First-principles data

Q: What does r²SCAN give for hexagonal Mn₃N (P6₃22)?
A: The cell volume is 92.32 Å³ and the number of atoms in the cell is 8.

Task: estimate the r²SCAN result for tetragonal Pd₅ZnAl₄ (P4/mmm).
Answer: unit-cell volume 141.5 Å³, number of atoms in the cell 10 and volume per atom 14.15 Å³

Task: estimate the r2SCAN+rVV10 result for C (Fmmm).
Answer: cell volume V (8 atoms) 70.32 Å³

Task: estimate the PBEsol+D3(BJ) result for CsMg2Zn2As3 (Pmmm).
Answer: unit cell volume (8 atoms) 181.3 Å³

Q: What does PBE give for trigonal AgInSn (P3m1)?
A: The unit cell volume is 72.16 Å³ and the number of formula units Z is 1.

Q: What does r²SCAN give for Fe5Zn (P4/mmm)?
A: The unit cell volume (Z = 1) is 72.12 Å³.

Task: estimate the PET-OMat-S (machine-learned potential) result for monoclinic MgCdZn₂O₄ (Pm).
Answer: volume of the unit cell 107.0 Å³, number of formula units Z 1 and volume per atom 13.37 Å³

Q: What does PET-MAD-S 1.6 (machine-learned potential) give for orthorhombic Pb₃In₅ (C222)?
A: The volume of the conventional unit cell is 455.2 Å³ and the number of formula units Z is 2.

Task: estimate the PBE result for Mn6AuInC2 (P4/mmm).
Answer: unit cell volume (10 atoms) 123.6 Å³ and volume per atom 12.36 Å³

Q: What does PBEsol give for chalcopyrite CuGaTe₂?
A: The volume of the unit cell (16 atoms) is 429.0 Å³.

Task: estimate the r²SCAN result for B2 GdAu.
Answer: unit cell volume (2 atoms) 47.42 Å³

Task: estimate the r2SCAN+rVV10 result for monoclinic NiPdF₈ (C2).
Answer: unit-cell volume (20 atoms) 224.4 Å³